Nb2Co3Ir3 (P-6m2, hexagonal) | r2SCAN | shortest Ir–Ir distance: 2.64 Å | minimum Co–Ir interatomic distance: 2.65 Å | minimum Nb–Co interatomic distance: 2.66 Å | minimum Nb–Ir interatomic distance: 2.70 Å
RbNa2Ag3As2 (R-3m) | r²SCAN+rVV10 | minimum Ag–As interatomic distance: 2.55 Å | minimum Na–As interatomic distance: 3.09 Å | minimum Rb–As interatomic distance: 3.62 Å
PtAu5 (Cmmm, orthorhombic) | r2SCAN | minimum Pt–Au interatomic distance: 2.79 Å | shortest Au–Au distance: 2.84 Å
V12CoAl3 (Pmmm, orthorhombic) | r2SCAN | shortest V–V distance: 2.18 Å | minimum V–Co interatomic distance: 2.57 Å | minimum V–Al interatomic distance: 2.62 Å
GaCrS3 (Pnma) | r2SCAN | minimum Ga–S interatomic distance: 2.26 Å | minimum Cr–S interatomic distance: 2.42 Å
RuS3Cl8 (P-1, triclinic) | r²SCAN+rVV10 | minimum S–Cl interatomic distance: 2.05 Å | minimum Ru–S interatomic distance: 2.22 Å | minimum Ru–Cl interatomic distance: 2.39 Å
C20H17F5N2O2 (P1, triclinic) | r²SCAN+rVV10 | minimum C–H interatomic distance: 1.08 Å | minimum C–N interatomic distance: 1.27 Å | minimum C–F interatomic distance: 1.33 Å | minimum C–O interatomic distance: 1.34 Å | shortest C–C distance: 1.38 Å
C6H17Cl2N3O5Pt (P-1) | r²SCAN+rVV10 | minimum N–H interatomic distance: 1.02 Å | minimum H–C interatomic distance: 1.09 Å | minimum C–O interatomic distance: 1.22 Å | minimum N–C interatomic distance: 1.34 Å | minimum Pt–O interatomic distance: 2.02 Å | minimum Pt–Cl interatomic distance: 2.33 Å
NbMn2Pt (P4/mmm) | r2SCAN | minimum Mn–Pt interatomic distance: 2.71 Å | minimum Nb–Mn interatomic distance: 2.71 Å
Ba6Ag5Sn (Immm, orthorhombic) | r2SCAN | minimum Ba–Ag interatomic distance: 3.54 Å | minimum Ba–Sn interatomic distance: 3.57 Å
Sr2Cu4AuSb3 (P-4m2) | r2SCAN | minimum Cu–Sb interatomic distance: 2.56 Å | minimum Cu–Au interatomic distance: 2.62 Å | minimum Sr–Sb interatomic distance: 3.42 Å
BaAlSi (P-6m2, hexagonal) | r2SCAN | minimum Al–Si interatomic distance: 2.49 Å | minimum Ba–Al interatomic distance: 3.60 Å